First-principles data

crystal	symmetry	system	method	remark	result
cubic Y₆Al₂CH	Fm3̄m	spin-orbit: if heavy	r2SCAN with the coupling to phonons	-	Sommerfeld coefficient γ (r2SCAN, SOC-corrected where applicable) 17.04 mJ/(mol K²)
tetragonal Y₃Si₆N₁₁	P4bm	electron carriers	r2SCAN with spin–orbit coupling	-	peak relaxation-time-normalized power factor at 300 K 9.8 ×10¹⁰ W/(m K² s); peak relaxation-time-normalized power factor at 600 K 13 ×10¹⁰ W/(m K² s); peak relaxation-time-normalized power factor at 900 K 13 ×10¹⁰ W/(m K² s)
monoclinic Bi₂Sb₂SeTe₅	Cm	-	r2SCAN+D3(BJ)	-	minimum first-shell coordination distance d_min of Te 2.993 angstrom; first-shell Te bond distance (max.) 3.231 angstrom
hexagonal YPdTl	P6̄2m	-	r²SCAN	-	Y 4d orbital occupancy per atom 1.9; band center ε_4d − EF of occupied Y states -2.29 eV; Pd 4d orbital occupancy per atom 9.3; band center ε_4d − EF of occupied Pd states -3.19 eV; Tl 6s orbital occupancy per atom 1.3; band center ε_6s − EF of occupied Tl states -7.01 eV
Na2LaSbTe4	P2/m	-	r²SCAN	-	calculated Eg 1.13 eV
monoclinic Ca₂CuF₈	C2/m	-	r²SCAN	-	elastic stiffness constant C44 14.6 GPa; elastic stiffness constant C55 49.4 GPa; elastic stiffness constant C66 8.9 GPa; elastic stiffness constant C15 3.6 GPa; elastic stiffness constant C25 12.7 GPa; elastic stiffness constant C35 1.9 GPa
tetragonal BaSr₃Ti₄O₁₂	I4mm	-	r²SCAN	-	minimum Ti–O interatomic distance 1.86 angstrom; minimum Sr–O interatomic distance 2.71 angstrom; minimum Ba–O interatomic distance 2.77 angstrom
monoclinic Ti₂Au₆Zn	C2/m	-	r²SCAN	-	average interband ε₂ between 800 and 2500 nm 32
PtSeS/MoSe₂ vdW heterojunction	-	-	r2SCAN+rVV10	-	binding energy per unit area 16.3 meV/Å²; interlayer separation 3.39 angstrom; interface dipole potential step 0.160 eV
orthorhombic La₃CoGe₂	Pnma	-	r²SCAN	-	mean Bader atomic volume of lanthanum 25.4 Å^3; mean Bader atomic volume of cobalt 18.8 Å^3; mean Bader atomic volume of germanium 31.1 Å^3
rhombohedral Mg₄Rh₂PtAu	R3̄m	(0001) biaxial strain, ε = +1%	r²SCAN	-	density of states within about 0.2 eV of the Fermi energy 0.162 states/eV per atom; E_strain 2.467 meV atom⁻¹; avg. in-plane stress (+ = tension) 2.612 GPa
tetragonal TiVCu₄Al₂	P4/mmm	-	r²SCAN	With all its spins parallel, the crystal lies 42 meV per spin above this order in r2SCAN, which is far more than in the model. So its spins don't follow the model, and none of these values can be relied on	spin-wave bandwidth 206 meV
orthorhombic Fe₂CuZn	Cmm2	-	r²SCAN	-	net magnetic moment μ 0.00 μB/atom
InGa3Sb2As2	P3m1	-	r²SCAN	-	heat of formation -0.25 eV atom⁻¹
K3GaF6	P21/c	-	r²SCAN	-	E_above_hull 0.0 meV atom⁻¹; cohesive energy 4.13 eV atom⁻¹; mass per unit volume 3.10 g cm⁻³
monoclinic CsCrP₂Se₂S₅	C2	-	r2SCAN+rVV10	-	E_above_hull 0.0 meV atom⁻¹; cohesive energy 3.64 eV atom⁻¹; mass per unit volume 3.34 g cm⁻³